First-principles data

Q: What does r2SCAN+rVV10 give for Sn7TeBr12 (No. 148)?
A: The average Bader volume of Sn is 24.2 Å³, the average Bader volume of Te is 37.6 Å³ and the average Bader volume of Br is 40.9 Å³.

Task: estimate the DFT-r2SCAN result for ZnIrNiZr (No. 119).
Answer: average Bader volume of Zr 12.2 Å³, average Bader volume of Ni 13.6 Å³, average Bader volume of Ir 21.4 Å³ and average Bader volume of Zn 12.2 Å³

Task: estimate the r2SCAN+U+rVV10 result for MnMgRbCl5 (No. 15).
Answer: average Bader volume of Rb 27.4 Å³, average Bader volume of Mg 5.6 Å³, average Bader volume of Mn 14.2 Å³ and average Bader volume of Cl 33.4 Å³

Q: What does DFT-r2SCAN give for Al8Rh2Si (No. 12)?
A: The average Bader volume of Rh is 33.1 Å³ and the average Bader volume of Si is 25.7 Å³.

Task: estimate the r2SCAN+rVV10 result for Ag2Rb3Br7 (No. 139).
Answer: average Bader volume of Rb 29.3 Å³, average Bader volume of Ag 16.7 Å³ and average Bader volume of Br 36.9 Å³

Task: estimate the DFT-r2SCAN result for AgCuY2 (No. 225).
Answer: average Bader volume of Y 17.0 Å³, average Bader volume of Cu 25.9 Å³ and average Bader volume of Ag 29.6 Å³

Task: estimate the DFT-r2SCAN result for BaCsB3O6 (No. 150).
Answer: average Bader volume of Cs 35.8 Å³, average Bader volume of Ba 23.8 Å³, average Bader volume of B 1.7 Å³ and average Bader volume of O 17.2 Å³

Task: estimate the DFT-r2SCAN result for GaTi6Sb (No. 200).
Answer: average Bader volume of Ti 14.1 Å³, average Bader volume of Ga 23.7 Å³ and average Bader volume of Sb 28.0 Å³